aluminum nitride, Ti_Al-O_N complex by HSE06 (remark: shallow levels aren't counted) → highest stable charge 2 e, lowest stable charge -1 e
α-aluminum oxide, Cu_i center by HSE06 (remark: shallow levels aren't counted) → highest stable charge 3 e